DFT results

According to GLLB-SC, trigonal HfZr<sub>2</sub>Se<sub>6</sub> (#163) (+1% isotropic strain within the (0001) plane) has a m<sub>h</sub>* (harmonic average over directions) of 0.585 m0.
At the hybrid DFT (HSE06) level, a N dopant on an O site (NO) in smirnite (Bi<sub>2</sub>O<sub>2</sub>(TeO<sub>3</sub>)) (Wyckoff 8d, x = 0.43, y = 0.14, z = 0.21) shows an ε(+1/-1) − E<sub>v</sub> of 1.20 eV and an E<sub>c</sub> − ε(+1/-1) of 1.94 eV.
At the hybrid DFT (HSE06) level, Mg2O(OH)2 (P-3m1) shows a theoretical E<sub>g</sub> (direct) of 5.82 eV.
At the DFT (r2SCAN) level, rhombohedral UNpN<sub>2</sub> (#166) shows a volume of 14.7 A^3/atom.
According to DFT-PBEsol, monoclinic wolframite-type copper(II) tungstate (#13) (+3% biaxial (010) strain at constant perpendicular cell length) (remark: not the ground state) has a min. optical phonon freq. at Γ (imag. as negative) of 79.74 cm-1.
At the hybrid DFT (HSE06) level, hexagonal YNiAs (#187) shows a theoretical bandgap energy of 0.00 eV.
According to DFT (r2SCAN), orthorhombic HfSnO<sub>4</sub> (#47) has an enthalpy of formation of -2.81 eV atom⁻¹.
At the vdW-DF3-opt2 level, rhombohedral BaCuZnAl (#160) shows an enthalpy of formation of -0.24 eV atom⁻¹.
According to r2SCAN+rVV10 shifted to the HSE06 gap, Ca4AsBr5 (C2/m) has an index of refraction at 589 nm almost perpendicular to the ab-plane of 2.05, a refractive index n at 7° from [100] (λ = 589 nm) of 2.07 and a RI at 589 nm (along b) of 2.12.
At the SevenNet-0 (machine-learned potential) level, tetragonal BaMnSb (#129) (remark: not the ground state) shows a modulus of rigidity (Hill average) of 14.76 GPa, an E<sub>VRH</sub> of 38.60 GPa, a c<sub>11</sub> of 63.46 GPa, a c<sub>12</sub> of 21.60 GPa, a c<sub>13</sub> of 23.81 GPa and a c<sub>33</sub> of 40.82 GPa.
At the hybrid DFT (HSE06) level, LiCaScF6 (P3) shows a bulk modulus of 89 GPa.
According to r2SCAN+SOC, Heusler YPd<sub>2</sub>Bi (remark: The undoped crystal's own electrons and holes change the coefficient by 10 μV/K or more up to 10²¹ per cm³ at 300 K, up to 10²¹ at 600 K and up to 10²¹ at 900 K, and the second set's often at heavier doping and lower temperature too. Those values hang on the overlap, and on giving electrons and holes the same relaxation time. HSE06 gives these bands no gap) has an intrinsic S at 300 K of 4 μV K⁻¹, an intrinsic S at 600 K of 4 μV K⁻¹ and an intrinsic S at 900 K of 2 μV K⁻¹.
At the DD-RSH-CAM level, Bi4SOSe2Cl4 (Cm) (+4.5% uniaxial strain along [001]) shows a theoretical E<sub>g</sub> (direct) of 2.624 eV.
At the DFT-PBEsol level, rhombohedral CaSb<sub>2</sub>HfO<sub>6</sub> (#146) (at the lattice parameters of CaSb<sub>2</sub>TiO<sub>6</sub>) shows a static dielectric constant of 15.1.
At the DFT-PBEsol level, tetragonal CaPdAlSi<sub>2</sub> (#119) (remark: without LO-TO splitting) shows a maximum zone-center phonon frequency (no LO-TO splitting) of 453 cm-1.
At the r2SCAN+rVV10 level, cubic SrIrAs (#198) shows an a-axis plasma frequency of 2.59 eV, a plasma frequency for light polarized along b of 2.59 eV, a c-axis plasma frequency of 2.59 eV and a plasma frequency maximized over polarization directions of 2.59 eV.
According to DFT (r2SCAN), gallium(III) phosphide has an ion-clamped dielectric constant (r²SCAN) of 9.37. In the lab, it shows an electronic permittivity of 9.07.
According to optB86b-vdW, monoclinic AgInSe<sub>2</sub>O<sub>8</sub> (#12) (remark: doubtful: it includes the strain energy of another functional's geometry) has an enthalpy of formation of -0.83 eV atom⁻¹.
According to DFT (r2SCAN), ScNi4Ga2Al (R-3m) has an interband contribution to ε<sub>2</sub> at 3 eV of 13 and an interband contribution to ε<sub>2</sub> at 5 eV of 8.9.
At the DFT (r2SCAN) level, tetragonal YHfSi (#129) shows a magnetic polarization J of 0.007 T and a degree of spin polarisation at the Fermi energy of -19 %.
At the DFT (r2SCAN) level, Mg3Cu8Sn (R3m) shows an interband contribution to ε<sub>2</sub> at 3 eV of 9.0 and an interband contribution to ε<sub>2</sub> at 5 eV of 4.9.
According to DFT (r2SCAN), CoPt3 (Pm-3m) has an enthalpy of formation of -0.15 eV atom⁻¹.
At the r2SCAN+U level, orthorhombic Li<sub>5</sub>FeO<sub>4</sub> (#61) shows an E<sub>hull</sub> of 0.0 meV atom⁻¹ and a mass density of 2.69 g/cc.
At the r2SCAN+U level, tetragonal CuCrTaO<sub>6</sub> (#102) shows a volume of 10.3 A^3/atom.